Computed values

- Li2PtP2 (space group P4/mbm): r²SCAN small-sphere absorption in water over the 400–700 nm range 6.1 μm²/μm³, small-sphere absorption in water over the 700–1350 nm range 12 μm²/μm³
- palladium gold telluride (Pd8Au2Te) (space group Immm): r²SCAN small-sphere absorption in water over the 400–700 nm range 19 μm²/μm³, small-sphere absorption in water over the 700–1350 nm range 4.4 μm²/μm³
- ordered Hg0.5Cd0.5Te0.5Se0.5 (space group R3m): r2SCAN+rVV10 small-sphere absorption in water over the 400–700 nm range 9.0 μm²/μm³, small-sphere absorption in water over the 700–1350 nm range 1.9 μm²/μm³
- HfPdZnAl intermetallic (space group F-43m): r²SCAN small-sphere absorption in water over the 400–700 nm range 17 μm²/μm³, small-sphere absorption in water over the 700–1350 nm range 5.0 μm²/μm³
- Sr4Au2Zn intermetallic (space group R-3m): r²SCAN small-sphere absorption in water over the 400–700 nm range 32 μm²/μm³, small-sphere absorption in water over the 700–1350 nm range 10 μm²/μm³
- Ni3Ga2 (space group R-3m): r²SCAN small-sphere absorption in water over the 400–700 nm range 21 μm²/μm³, small-sphere absorption in water over the 700–1350 nm range 6.0 μm²/μm³
- Ir3Zn intermetallic (space group Imm2): r²SCAN small-sphere absorption in water over the 400–700 nm range 9.5 μm²/μm³, small-sphere absorption in water over the 700–1350 nm range 2.9 μm²/μm³
- zirconium iron boride (ZrFe4B2) (space group P42/mnm): r²SCAN small-sphere absorption in water over the 400–700 nm range 15 μm²/μm³, small-sphere absorption in water over the 700–1350 nm range 4.6 μm²/μm³
- ScHf2Pd2 intermetallic (space group P4/mbm): r²SCAN small-sphere absorption in water over the 400–700 nm range 22 μm²/μm³, small-sphere absorption in water over the 700–1350 nm range 4.4 μm²/μm³
- strontium manganese iron oxide (Sr4MnFe3O12) (space group Im-3m): r2SCAN+U small-sphere absorption in water over the 400–700 nm range 16 μm²/μm³, small-sphere absorption in water over the 700–1350 nm range 17 μm²/μm³
- Ni2AlSi3 (space group C2221): r²SCAN small-sphere absorption in water over the 400–700 nm range 9.5 μm²/μm³, small-sphere absorption in water over the 700–1350 nm range 6.1 μm²/μm³
- SmRu3B2 (space group P6/mmm): r²SCAN small-sphere absorption in water over the 400–700 nm range 16 μm²/μm³, small-sphere absorption in water over the 700–1350 nm range 4.9 μm²/μm³
- Y2Al3Sn4 intermetallic (space group Cmce): r²SCAN small-sphere absorption in water over the 400–700 nm range 9.4 μm²/μm³, small-sphere absorption in water over the 700–1350 nm range 2.9 μm²/μm³
- Ag2Au2In intermetallic (space group C2/c): r²SCAN small-sphere absorption in water over the 400–700 nm range 24 μm²/μm³, small-sphere absorption in water over the 700–1350 nm range 1.7 μm²/μm³
- Y2MgAg3 intermetallic (space group P-3m1): r²SCAN small-sphere absorption in water over the 400–700 nm range 32 μm²/μm³, small-sphere absorption in water over the 700–1350 nm range 6.8 μm²/μm³
- MgTaIr2 intermetallic (space group Pmmm): r²SCAN small-sphere absorption in water over the 400–700 nm range 12 μm²/μm³, small-sphere absorption in water over the 700–1350 nm range 5.4 μm²/μm³
- cerium titanium germanide (CeTiGe) (space group P4/nmm): r²SCAN small-sphere absorption in water over the 400–700 nm range 15 μm²/μm³, small-sphere absorption in water over the 700–1350 nm range 5.4 μm²/μm³
- PtCu8Au2 intermetallic (space group Immm): r²SCAN small-sphere absorption in water over the 400–700 nm range 22 μm²/μm³, small-sphere absorption in water over the 700–1350 nm range 4.0 μm²/μm³
- barium palladium antimonide (Ba3Pd4Sb4) (space group C2/m): r2SCAN+rVV10 small-sphere absorption in water over the 400–700 nm range 21 μm²/μm³, small-sphere absorption in water over the 700–1350 nm range 8.9 μm²/μm³
- CaScAgIn (space group F-43m): r²SCAN small-sphere absorption in water over the 400–700 nm range 22 μm²/μm³, small-sphere absorption in water over the 700–1350 nm range 10 μm²/μm³
- gadolinium rhodium silicide (GdRh2Si2) (space group I4/mmm): r²SCAN small-sphere absorption in water over the 400–700 nm range 20 μm²/μm³, small-sphere absorption in water over the 700–1350 nm range 5.0 μm²/μm³
- BaMgZn2 (space group Pnma): r²SCAN small-sphere absorption in water over the 400–700 nm range 22 μm²/μm³, small-sphere absorption in water over the 700–1350 nm range 5.2 μm²/μm³
- LaRuZnGa2 intermetallic (space group P4/mmm): r²SCAN small-sphere absorption in water over the 400–700 nm range 13 μm²/μm³, small-sphere absorption in water over the 700–1350 nm range 6.0 μm²/μm³
- BaAg6Si2 (space group P4/mmm): r²SCAN small-sphere absorption in water over the 400–700 nm range 21 μm²/μm³, small-sphere absorption in water over the 700–1350 nm range 6.7 μm²/μm³
- Y6Ag5Sn intermetallic (space group Immm): r²SCAN small-sphere absorption in water over the 400–700 nm range 23 μm²/μm³, small-sphere absorption in water over the 700–1350 nm range 9.0 μm²/μm³
- DyPdIn intermetallic (space group P-62m): r²SCAN small-sphere absorption in water over the 400–700 nm range 17 μm²/μm³, small-sphere absorption in water over the 700–1350 nm range 6.5 μm²/μm³
- As4 Au1 Si2 (space group I-42m): r²SCAN small-sphere absorption in water over the 400–700 nm range 12 μm²/μm³, small-sphere absorption in water over the 700–1350 nm range 5.9 μm²/μm³
- Sr2Au2In3 intermetallic (space group C2/m): r²SCAN small-sphere absorption in water over the 400–700 nm range 20 μm²/μm³, small-sphere absorption in water over the 700–1350 nm range 4.4 μm²/μm³
- IrAsTe4 (space group P2/m): r2SCAN+rVV10 small-sphere absorption in water over the 400–700 nm range 10 μm²/μm³, small-sphere absorption in water over the 700–1350 nm range 5.0 μm²/μm³
- C2 S1 Zn1 Zr4 (space group P-6m2): r²SCAN small-sphere absorption in water over the 400–700 nm range 16 μm²/μm³, small-sphere absorption in water over the 700–1350 nm range 7.0 μm²/μm³
- C1 Hf1 Sb1 Ti1 (space group P63mc): r²SCAN small-sphere absorption in water over the 400–700 nm range 17 μm²/μm³, small-sphere absorption in water over the 700–1350 nm range 5.7 μm²/μm³
- CaLaMg2 intermetallic (space group P4/mmm): r²SCAN small-sphere absorption in water over the 400–700 nm range 24 μm²/μm³, small-sphere absorption in water over the 700–1350 nm range 6.2 μm²/μm³